| Compound | Space group | Theory | Result |
|---|---|---|---|
| MgP3O9 | Cc | r2SCAN meta-GGA | volume of the conventional unit cell 660.9 Å³; number of atoms in the cell 52 |
| CaAuZn2Sn | I4mm | r²SCAN+SOC | cell volume 213.4 Å³; number of formula units Z 2 |